We ran PBEsol+D3 on trigonal Ga3BN3P (P3m1) and found that its unit cell volume is 92.31 Å³ and its number of atoms in the cell is 8.
When tetragonal Sn5C4Ge (I-4) is calculated with PET-MAD-S 1.6 (machine-learned potential), the cell volume is 361.9 Å³ and the number of formula units Z is 2.
We ran DFT (r2SCAN) on Tl3Bi (R-3m) and found that its conventional cell volume (hexagonal axes, 12 atoms) is 371.0 Å³.
When tetragonal Mg5Se4Te (I4/mmm) is calculated with MACE-MPA-0 (machine-learned potential), the unit cell volume is 441.0 Å³, the number of formula units Z is 2 and the volume per atom is 22.05 Å³.